First-principles data

Formula & Space group & Functional & Result \\
\hline
Pb₃(BO₃)₂ & C2/m, monoclinic & r²SCAN+rVV10 & V_zz at the B nucleus 2.65 ×10²¹ V/m²; electric field gradient asymmetry η at the boron nucleus 0.07; B quadrupolar coupling magnitude 2.60 MHz; max. NQR freq. (B) 1.30 MHz \\
C18H20N2O14S2 & P-1 & r²SCAN+rVV10 & elastic modulus c45 2.1 GPa; elastic modulus c46 1.5 GPa; elastic modulus c56 1.8 GPa \\
YTa₃O₉ & P2₁/m, monoclinic & r2SCAN meta-GGA & Pugh's ratio B/G 1.60; longitudinal speed of sound 5.84 km s⁻¹; transverse acoustic velocity 3.41 km s⁻¹; average sound velocity 3.78 km s⁻¹; T_Debye 487 K; minimum lattice thermal conductivity κ_min 1.3 W m-1 K-1 \\
ReOs₃Si₄ & R3, rhombohedral & r2SCAN meta-GGA & formation energy -0.34 eV per atom \\